With Stillinger-Weber (force field), we obtain for Cd3ZnS2Se2 (space group P3m1) a cell volume of 199.7 Å³, a number of atoms in the cell of 8 and a volume per atom of 24.96 Å³. Calculations on CsPdSe (space group C2/m) with r²SCAN+rVV10 yield a cell volume (Z = 4) of 374.3 Å³ and a volume per atom of 31.19 Å³. With MACE-MPA-0 (machine-learned potential), we obtain for Tl2MnSnTe4 (space group I-42m) a cell volume (16 atoms) of 549.2 Å³. With r²SCAN+rVV10, we obtain for Ba2ScAlTe4Se (space group Cmc2_1) a cell volume (36 atoms) of 1211 Å³. Calculations on CoCu (space group P4/mmm) with DFT (PBE) yield a cell volume of 22.97 Å³ and a number of formula units Z of 1. With r²SCAN+rVV10, we obtain for Ge3MoN4 (space group P-1) a cell volume (Z = 8) of 867.2 Å³. With AM05, we obtain for wurtzite aluminum antimonide a cell volume of 117.9 Å³ and a number of atoms in the cell of 4. With r²SCAN+rVV10, we obtain for Heusler Rh2MnGe (space group Fm-3m) a cell volume of 218.1 Å³ and a number of atoms in the cell of 16. With hybrid DFT (HSE06), we obtain for BaAlIn3 (space group I4mm) a cell volume (Z = 2) of 284.5 Å³. Calculations on YRh2PtB (space group P4/mmm) with r²SCAN-L yield a cell volume of 75.79 Å³ and a number of atoms in the cell of 5. With PET-OMAD-S (machine-learned potential), we obtain for chalcopyrite lithium gallium telluride a cell volume of 468.8 Å³ and a number of atoms in the cell of 16. Calculations on InBN2 (space group Cm) with DFT (r2SCAN) yield a cell volume of 163.1 Å³, a number of atoms in the cell of 16 and a volume per atom of 10.19 Å³. Calculations on Hf2SnS5Te (space group P3m1) with r²SCAN+D3(BJ) yield a cell volume (9 atoms) of 213.6 Å³ and a volume per atom of 23.74 Å³. With DFT (r2SCAN), we obtain for MgPb4Te3SSe (space group Cm) a cell volume (20 atoms) of 608.9 Å³. Calculations on Mn4Ni3Cu3Ge2 (space group P-6m2) with DFT (r2SCAN) yield a cell volume of 154.8 Å³, a number of atoms in the cell of 12 and a volume per atom of 12.90 Å³. With revTPSS, we obtain for Heusler Co2MnSi a cell volume of 172.0 Å³ and a number of atoms in the cell of 16.